DFT results

Sr3Ca2Ag4 [C2/m]; DFT-r2SCAN; bare conduction-electron plasma energy Ep 3.42 eV; minimum principal-axis bare plasma energy ħω_p,min 2.71 eV; lowest plasmon energy 4.18 eV; energy width of the transparent range above the plasmon 0.00 eV; Q_LSP (−ε′/ε″) at 633 nm 1.2; solar absorptance αs (opaque) 29 %
U₄Os₇Si₆ [Im3̄m, No. 229]; DFT-r2SCAN; cell volume per atom 16.9 Å^3/atom
CaRu₂O₆ [Pnma, No. 62]; r²SCAN and HSE06; maximum polar-mode LO frequency ωLO 807 cm-1
C₁₂H₈Cu₃N₁₄O₆ [P1̄, No. 2]; r²SCAN+rVV10 shifted to the HSE06 gap; long-wavelength refractive index 1.88; electronic contribution to the dielectric constant 3.53; refractive index n (λ = 589 nm) 1.95; long-wavelength birefringence 0.420; birefringence (λ = 589 nm) 0.481; Abbe coefficient 15
Mn₂RuInN [P4/mmm, No. 123]; SevenNet-l3i5 (machine-learned potential); bulk elastic modulus 260 GPa
Sr₄Mg₃F₁₄ [P6̄2m, No. 189], hole transport; HSE06+SOC (remark: The holes are so heavy that they may hop rather than move in bands, which the calculation assumes); S (300 K, doping 1e+18 cm⁻³) 729 uV/K; S (300 K, doping 1e+19 cm⁻³) 531 uV/K; S (300 K, doping 1e+20 cm⁻³) 337 uV/K; S (300 K, doping 1e+21 cm⁻³) 166 uV/K
MnNb₁₇O₁₈ [Pmmm, No. 47]; DFT-r2SCAN; shear modulus μ 146 GPa; elastic modulus (E) 365 GPa
Eu2ThH8 [Immm]; DFT-r2SCAN; number of electrons in occupied 5d states per Eu atom 1.4; band center ε_5d − E_VBM of occupied Eu states -4.36 eV; number of electrons in occupied 4f states per Eu atom 6.8; band center ε_4f − E_VBM of occupied Eu states -0.23 eV; number of electrons in occupied 6d states per Th atom 2.4; band center ε_6d − E_VBM of occupied Th states -4.56 eV
Ti2Pd9Bi [P4/mmm]; DFT-r2SCAN; shear modulus μ 62.1 GPa; elastic modulus (E) 166 GPa; Poisson's ratio (μ) 0.34; crystallographic density Dx 11.2 g/cc; bulk modulus of elasticity 170 GPa; universal anisotropy index A^U 0.28
W₂OsRh₃ [P2/c, No. 13]; DFT-r2SCAN; shear modulus μ 178 GPa; elastic modulus (E) 454 GPa
Ca₄Cd [P1̄, No. 2]; r²SCAN+D3(BJ); cell volume per atom 36.1 Å^3/atom
MgCdHg₂S₄ [P3m1, No. 156]; DFT-r2SCAN; lowest zone-centre optic mode frequency (negative when imaginary) 21.03 cm-1; orientation-averaged phonon thermal conductivity at 300 K 2.161 W/(m K); phonon thermal conductivity perpendicular to the c-axis at 300 K 2.844 W/(m K); lattice thermal conductivity in the c direction at 300 K 0.795 W/(m K); average lattice thermal conductivity of the isotopically pure crystal at 300 K 2.204 W/(m K)
NiIrZn [C2/m, No. 12]; DFT-r2SCAN; average Bader volume per Ni atom 10.9 Å3; average Bader volume per Ir atom 16.6 Å3; average Bader volume per Zn atom 10.5 Å3
CdS(0001̄) contacted by Bi; DFT-r2SCAN; specific interface energy γi 0.52 J/m2
SO₂ [Aea2, No. 41]; r²SCAN+rVV10; highest phonon frequency ω_max 1355 cm-1; highest zone-center longitudinal optical phonon frequency 1355 cm-1; average phonon frequency ⟨ω⟩ 402 cm-1; Debye temperature θD from the average phonon frequency 770 K; largest phonon DOS gap 599 cm-1; zero-point energy 74.7 meV atom⁻¹
(112̄0)-oriented AuPd₂InSn₂ surface [P3̄m1, No. 164], slab thickness = 4.6 Å; DFT-r2SCAN; E_vac − EF 4.59 eV